{"compound": "Ag2 Mg2 Zn3", "space_group": "#12", "method": "DFT-r2SCAN", "CIE L*": 88, "a* value": 2, "CIELAB b*": 1, "chroma in the CIE L*a*b* colour space": 2}